| Crystal | Space group | Theory | Result |
|---|---|---|---|
| InGa2Se3 | Cm, no. 8 | DFT (r2SCAN) | conventional cell volume (Z = 4) 657.8 Å³ |
| Cu6TaNbTe8 | P-4m2, no. 115 | HSEsol | conventional cell volume 415.5 Å³; number of formula units Z 1; volume per atom 25.97 Å³ |
| Ta | R-3m, no. 166 | DFT (r2SCAN) | conventional cell volume (hexagonal axes) 724.2 Å³; number of atoms in the cell 39 |
| Ti2GaSeS2 | C2, no. 5 | DFT (PBEsol) | conventional cell volume 194.7 Å³; number of atoms in the cell 12; volume per atom 16.23 Å³ |